DFT results

DFT-r2SCAN run on TlCrSe2O8 (P-3, trigonal) finished: electron effective mass m* = 3.40 m₀
DFT-r2SCAN run on Ge-fresnoite (TiBa2Ge2O8) (P4bm, tetragonal) finished: electron effective mass m* = 3.90 m₀
MS-PBEl run on La2YBiO4Te2 (Amm2) (remark: doubtful) finished: electron effective mass m* = 1.01 m₀
r²SCAN+U+rVV10 run on Rb3VCl7 (P4/mbm) finished: electron effective mass m* = 1.90 m₀